DFT results

DFT-r2SCAN run on LaTl2Sn in P4/mmm, tetragonal finished: ⟨q_Bader⟩(La) = 1.36 e, ⟨q_Bader⟩(Tl) = -0.37 e, ⟨q_Bader⟩(Sn) = -0.62 e
r²SCAN+U run on Ba2Cu3RhF12 in R-3m, rhombohedral finished: ⟨q_Bader⟩(Ba) = 1.77 e, ⟨q_Bader⟩(Cu) = 1.14 e, ⟨q_Bader⟩(Rh) = 1.59 e, ⟨q_Bader⟩(F) = -0.71 e
DFT-r2SCAN run on Zn17In2 in R-3m, rhombohedral finished: ⟨q_Bader⟩(Zn) = -0.03 e, ⟨q_Bader⟩(In) = 0.28 e
DFT-r2SCAN run on CuAg3 in C2/m, monoclinic finished: ⟨q_Bader⟩(Cu) = 0.08 e, ⟨q_Bader⟩(Ag) = -0.03 e
r²SCAN+rVV10 run on Cu2MgTe3 in P21/m, monoclinic finished: ⟨q_Bader⟩(Cu) = 0.06 e, ⟨q_Bader⟩(Mg) = 1.62 e, ⟨q_Bader⟩(Te) = -0.58 e
r²SCAN+rVV10 run on La5Ag2N2 in Ima2 finished: ⟨q_Bader⟩(La) = 1.41 e, ⟨q_Bader⟩(Ag) = -1.72 e, ⟨q_Bader⟩(N) = -1.81 e
DFT-r2SCAN run on Tm2O2(CN2) in P-3m1, trigonal finished: ⟨q_Bader⟩(Tm) = 2.18 e, ⟨q_Bader⟩(C) = 1.77 e, ⟨q_Bader⟩(O) = -1.41 e, ⟨q_Bader⟩(N) = -1.66 e
r²SCAN+rVV10 run on Li3Mg5PbBi3 in R3m finished: ⟨q_Bader⟩(Li) = 0.87 e, ⟨q_Bader⟩(Mg) = 1.51 e, ⟨q_Bader⟩(Pb) = -2.97 e, ⟨q_Bader⟩(Bi) = -2.40 e
DFT-r2SCAN run on Ca2MgCu3As4 in P-4m2, tetragonal finished: ⟨q_Bader⟩(Ca) = 1.45 e, ⟨q_Bader⟩(Mg) = 1.61 e, ⟨q_Bader⟩(Cu) = 0.00 e, ⟨q_Bader⟩(As) = -1.13 e
DFT-r2SCAN run on ZrTi4Mn5 in P4/mmm finished: ⟨q_Bader⟩(Zr) = 0.85 e, ⟨q_Bader⟩(Ti) = 1.05 e, ⟨q_Bader⟩(Mn) = -1.01 e
DFT-r2SCAN run on Sc4Rh5Al in P4/mmm, tetragonal finished: ⟨q_Bader⟩(Sc) = 1.57 e, ⟨q_Bader⟩(Rh) = -1.61 e, ⟨q_Bader⟩(Al) = 1.77 e
r²SCAN+rVV10 run on (H3O)2SO4·6H2O in Cc, monoclinic finished: ⟨q_Bader⟩(H) = 0.65 e, ⟨q_Bader⟩(S) = 4.07 e, ⟨q_Bader⟩(O) = -1.31 e
DFT-r2SCAN run on Sr2WO5 in Pnma finished: ⟨q_Bader⟩(Sr) = 1.65 e, ⟨q_Bader⟩(W) = 3.09 e, ⟨q_Bader⟩(O) = -1.28 e
DFT-r2SCAN run on Ni4PtSn in P6/mmm, hexagonal finished: ⟨q_Bader⟩(Ni) = 0.02 e, ⟨q_Bader⟩(Pt) = -0.81 e, ⟨q_Bader⟩(Sn) = 0.74 e
DFT-r2SCAN run on Mg8PtGe2 in C2/m finished: ⟨q_Bader⟩(Mg) = 1.45 e, ⟨q_Bader⟩(Pt) = -5.07 e, ⟨q_Bader⟩(Ge) = -3.26 e
r²SCAN+U+rVV10 run on LiVCl4 in P-1 finished: ⟨q_Bader⟩(Li) = 0.91 e, ⟨q_Bader⟩(V) = 1.77 e, ⟨q_Bader⟩(Cl) = -0.67 e
DFT-r2SCAN run on Mg3MoN4 in C2/m finished: ⟨q_Bader⟩(Mg) = 1.72 e, ⟨q_Bader⟩(Mo) = 2.26 e, ⟨q_Bader⟩(N) = -1.85 e
DFT-r2SCAN run on Ag4ScF7 in C2/m, monoclinic finished: ⟨q_Bader⟩(Ag) = 0.76 e, ⟨q_Bader⟩(Sc) = 2.24 e, ⟨q_Bader⟩(F) = -0.76 e
DFT-r2SCAN run on Ta5Ru6Ge in Immm, orthorhombic finished: ⟨q_Bader⟩(Ta) = 1.21 e, ⟨q_Bader⟩(Ru) = -1.02 e, ⟨q_Bader⟩(Ge) = 0.06 e
r²SCAN+rVV10 run on Rb2BiScTe4 in P2/m, monoclinic finished: ⟨q_Bader⟩(Rb) = 0.77 e, ⟨q_Bader⟩(Bi) = 0.89 e, ⟨q_Bader⟩(Sc) = 1.73 e, ⟨q_Bader⟩(Te) = -1.04 e
r²SCAN+U run on CuSeO4·H2O in P-1 finished: ⟨q_Bader⟩(Cu) = 1.34 e, ⟨q_Bader⟩(H) = 0.65 e, ⟨q_Bader⟩(Se) = 2.98 e, ⟨q_Bader⟩(O) = -1.13 e
r²SCAN+rVV10 run on NbSeS in P-6m2, hexagonal finished: ⟨q_Bader⟩(Nb) = 1.63 e, ⟨q_Bader⟩(Se) = -0.73 e, ⟨q_Bader⟩(S) = -0.90 e
DFT-r2SCAN run on Mg2MnIr5B2 in P4/mbm, tetragonal finished: ⟨q_Bader⟩(Mg) = 1.66 e, ⟨q_Bader⟩(Mn) = 0.87 e, ⟨q_Bader⟩(Ir) = -0.89 e, ⟨q_Bader⟩(B) = 0.14 e
DFT-r2SCAN run on La2CoCuAu in Cmcm, orthorhombic finished: ⟨q_Bader⟩(La) = 1.40 e, ⟨q_Bader⟩(Co) = -0.84 e, ⟨q_Bader⟩(Cu) = -0.51 e, ⟨q_Bader⟩(Au) = -1.45 e